Al4Co2Mn (R-3m)
functional: phonons alone in PBEsol, with the spins held in order, at 300 K
phonon-limited mean free path of electrons at 300 K: 10.4 nm
phonon-limited resistivity at 300 K: 15.67 μΩ cm